Computed values

## FeIn2Te4 (I-4)
r2SCAN+rVV10 results
mean atomic volume: 33.4 Å³ per atom